At the DFT-r2SCAN level, hexagonal SrAgGe (#187) shows a net moment of 0.00 μB per atom.

According to DFT-r2SCAN, tetragonal Ba2Mn2CuAlAs4 (#115) has a largest atomic moment of 3.89 μB, a magnetisation of 0.00 T and a lead of parallel spins over the best other order of -467 meV per magnetic atom.